PrNi2Si2 (I4/mmm), element: Ni
functional: r²SCAN, harmonic
1D u_rms(Ni) at 298 K (r2SCAN): 0.084 Å